Simulation summary

Al0.9B0.1N/GaN by dielectric-dependent PBE0 (remark: a learned potential made the glass) → calculated insulator gap 3.84 eV